When Ga2O3 (β, C2/m) is measured, the bulk modulus is 202 GPa. Calculations on gallium oxide (Ga2O3) (C2/m, No. 12) with a learned potential, Reuss's bound at 300 K, on a structure that the potential relaxed and DFT didn't yield a Reuss bulk modulus at 300 K by a learned potential of 184.4 GPa.